DFT results

r2SCAN predicts that Mn₂Ga₂Sn [C2/m] has a single-crystal elastic constant C46 of -3.0 GPa.
r2SCAN gives Ra₂ScIrO₆ [Fm-3m] a density of states at the Fermi energy including spin-orbit interaction of 0.29 per eV per atom.
r2SCAN predicts that PtSi₂ [Cmce] has an average volume per atom of 15.5 Å³ per atom.
r2SCAN+rVV10 gives AlSiSe₃ [P-31m] (absolute temperature 600 K) a lattice heat conductivity of 3.8 W/m·K, an isotopically pure lattice thermal conductivity of 3.8 W/m·K, a phonon thermal conductivity κph in grains of size 100 nm of 2.9 W/m·K, a phononic thermal diffusivity of 2.2 mm²/s, a volumetric heat capacity at constant volume of 1.76 MJ/(m³ K) and a Cv-weighted anharmonic phonon linewidth as % of frequency of 4.4.
r2SCAN+rVV10 predicts that La₃ScSe₆ [Pnnm] has a formation enthalpy of -2.28 eV per atom.
B3LYP predicts that C15 HfZn₂ has a formation enthalpy of -0.16 eV per atom.
HSE06 predicts that Rh2AgGe [P4/mmm] has an average volume per atom of 14.5 Å³ per atom.
r2SCAN predicts that the tetragonal tungsten trioxide(001) surface [P4/ncc] (a half-occupied layer of O termination above W, 4 O, W and 2 O) has a surface energy γ of 0.38 J m-2.
r2SCAN gives the Fᵢ-Sn_In complex in bixbyite indium oxide (remark: Sn_In–F_i(+1) is lower with its parts further apart) a (0/+1) level relative to the valence band maximum of -0.01 eV.
r2SCAN with HSE06 band edges gives the point defect F_O in Sc₂WO₆ [P4₂/mnm] (Wyckoff position 4f (0.29, 0.29, 0)) (remark: further charges may be stable) a PL FWHM (300 K, hole capture, initial charge 0) of 0.67 eV.
r2SCAN predicts that Ba2CuGa2 [C2/m] has a CIE L* of 74, a CIELAB a* of -3, a b* of 1 and a CIELAB chroma of 3.
r2SCAN+rVV10 predicts that Cs₃Rb₂KH₆ [C2/m] has a VB1–VB2 splitting of 0.04 eV.
PBEsol predicts that YSc4 [I4/m] has an average volume per atom of 24.9 Å³ per atom.
HSE06 gives HfVMo₂N₂ [Amm2] an average volume per atom of 12.4 Å³ per atom.
PBE0 predicts that C on Si's site next to N on O's site in α-quartz SiO2 [P3221] (remark: the host may rearrange around C_Si–N_O(+1)) has a (0/+1) level relative to the valence band maximum of 2.54 eV.
r2SCAN gives La₂Mg₁₆Rh [R3m] an unscreened plasma frequency of 2.68 eV, a Fermi velocity vF (rms) of 3.51 ×10⁵ m/s, an interconnect figure of merit ρλ of 25.9 ×10⁻¹⁶ Ω m², a smallest principal plasma frequency of 2.29 eV, a maximum Drude plasma frequency of 3.33 eV and a ρ × λ (best axis) of 18.0 ×10⁻¹⁶ Ω m².
r2SCAN predicts that Ag₃TeS₃ [P2₁/m] has a CIE L* of 65, a CIELAB a* of -5, a b* of 1 and a CIELAB chroma of 5.
PET-OMAD-S (machine-learned potential) gives Li8Si [I4/mmm] a lowest q = 0 optical phonon frequency ν_opt (minus sign if imaginary) of 115.8 cm-1.
r2SCAN+D3(BJ) gives ordered As₂Se₁.₅Te₁.₅ [Cm] (remark: without LO-TO splitting) a highest optical phonon frequency at Γ of 233 cm-1.
PBEsol gives the point defect Ni_Pd in Cr₃PdN [R-3m] (1 in every 7 substituted) (remark: doubtful) a volume change per atom of -0.678 %.
BEEF-vdW predicts that WAlSe4 [Cmmm] has a calculated bandgap of 0.00 eV.
HSE06 predicts that the point defect Pt_Ta in B-tantalum pentoxide (remark: further charges may be stable) has a zero-phonon line for electron capture in charge state 0 of 3.27 eV, a reorganisation energy λ for electron capture by a centre of charge 0 of 1.34 eV, an average phonon energy for electron capture in charge state 0 of 54 meV, a lower-bound Huang-Rhys factor for capture of an electron by the defect with charge 0 of 24.6, a classical activation energy for non-radiative electron capture by a centre of charge 0 of 0.70 eV and a PL peak position for radiative electron capture by the 0 charge state of 1.93 eV.
r2SCAN+D4 predicts that a sheet of ytterbium oxybromide [P4/nmm] (number of layers: 1) has an E_vac − EF of 7.12 eV.
PBEsol predicts that RbCdIrBr₆ [P312] has a low-frequency dielectric constant of 6.4.